F4 Mo1 O2 Rb2 [Ama2], rubidium vacancy, Wyck. 4b, frac. coords. 0.25 0.05 0 / r²SCAN with HSE06 band edges (remark: further charges may be stable) / emission linewidth at 300 K for electron capture by the 0 charge state 0.80 eV